Calculated properties

- Co2Cu3Ni3 (space group Pm): DFT-r2SCAN (remark: another spin order may be lower) total magnetic moment per formula unit 5.56 μB